Task: estimate the DFT-LDA result for K2OsO2BrCl3 in Fmm2.
Answer: unit cell volume 778.5 Å³, number of atoms in the cell 36 and volume per atom 21.63 Å³

Q: What does r2SCAN meta-GGA give for Sc5MgCu6 in Immm?
A: The unit cell volume (Z = 2) is 401.3 Å³.